{"compound": "Cr2Se3", "space_group": "P-31c, #163", "system": "(0001) face", "method": "r²SCAN", "vacuum work function [eV]": 4.79}
{"compound": "CaSn7", "space_group": "Fm-3m", "method": "r²SCAN", "Ca 3d partial density of states at the Fermi level per eV per Ca atom": 0.26, "Sn 5s partial density of states at the Fermi level per eV per Sn atom": 0.052, "Sn 5p partial density of states at the Fermi level per eV per Sn atom": 0.31}
{"compound": "AlTaO4", "space_group": "I41md", "measured": "AlTaO4 (alumotantite, Pbcn): density 7.47 g/cm³", "method": "r²SCAN", "theoretical density [g/cm³]": 7.30, "formation energy ΔE_cp relative to the most competing phases [meV per atom]": 42, "crystal binding energy relative to isolated atoms [eV/atom]": 6.99}
{"compound": "ZrSi2(010) deposited on Ni2Ge(100)", "method": "r2SCAN+rVV10", "work of separation W_sep [J m⁻²]": 3.95, "closest atomic contact across the interface [Å]": 2.26, "contact potential difference V_CPD [eV]": -1.39}
{"compound": "SrFePtO6", "space_group": "P312", "method": "r2SCAN + spin-orbit coupling", "orbital magnetic moment of iron with spins along [−0.06 0 1] [μ_B]": 0.015, "orbital magnetic moment of platinum with spins along [−0.06 0 1] [μ_B]": 0.064, "orbital magnetic moment of oxygen with spins along [−0.06 0 1] [μ_B]": 0.007, "orbital magnetic moment of iron with spins along [1 0 0.05] [μ_B]": 0.008, "orbital magnetic moment of platinum with spins along [1 0 0.05] [μ_B]": 0.068, "orbital magnetic moment of oxygen with spins along [1 0 0.05] [μ_B]": 0.011}
{"compound": "Cu2NaTe2", "space_group": "P-3m1, #164", "method": "r2SCAN+rVV10", "magnetization M [μB/atom]": 0.00}
{"compound": "Ba(NO2)2·H2O", "space_group": "P6_5, #170", "method": "r²SCAN", "m_h* (∥ c) [m_0]": 14}
{"compound": "C6H4ClCu2N5", "space_group": "Cc, #9", "method": "r2SCAN+rVV10", "distance to the convex hull [meV per atom]": 270, "crystal binding energy relative to isolated atoms [eV/atom]": 4.93, "theoretical density [g/cm³]": 2.67}